Calculated properties

According to DFT-r2SCAN, orthorhombic ordered CsBr0.8Cl0.2 (Immm) has a r2SCAN band gap without spin-orbit coupling of 5.03 eV. According to DFT-r2SCAN, Ga2TeSe2 (Cc) has a r2SCAN band gap without spin-orbit coupling of 0.75 eV. At the DFT-r2SCAN level, monoclinic InLaSe4Sr2 (P2/m) shows a r2SCAN band gap without spin-orbit coupling of 0.21 eV. According to DFT-r2SCAN, monoclinic HgKPS4 (P2_1/m) has a r2SCAN band gap without spin-orbit coupling of 1.69 eV.